Calculated properties

* Ba4Nd4Cu4MnTi3O22 [P4mm]: r2SCAN+U volume of the conventional unit cell 480.3 Å³, number of formula units Z 1